Q: What does rVV10 give for a sheet of Ti2VSn2S10 [C2/m] (2 layers)?
A: The cleavage energy Ecl is 0.41 J/m^2.